Simulation summary

At the r2SCAN level, In2AlP3 in I-4m2, no. 119 shows a vibrational contribution to the entropy at 50 K of 18.6 J/(mol K), a vibrational contribution to the entropy at 100 K of 53.4 J/(mol K), a vibrational contribution to the entropy at 200 K of 117.6 J/(mol K), a vibrational contribution to the entropy at 298 K of 166.8 J/(mol K), a vibrational contribution to the entropy at 600 K of 264.6 J/(mol K) and a vibrational contribution to the entropy at 1000 K of 339.0 J/(mol K).